Calculated properties

crystal  symmetry  theory  result
SrCaZnAs2  Cmc21  HSE06+SOC  Seebeck coefficient along a at zero doping and T = 600 K -659 μV/K; Seebeck coefficient along a at zero doping and T = 900 K -470 μV/K; intrinsic Seebeck coefficient along the b axis at 600 K 164 μV/K; intrinsic Seebeck coefficient along the b axis at 900 K 177 μV/K; intrinsic c-axis thermopower at 600 K 337 μV/K; intrinsic c-axis thermopower at 900 K 161 μV/K
La3BiO4Se3  Amm2, No. 38  r2SCAN+SOC  intrinsic thermopower at 900 K 406 μV/K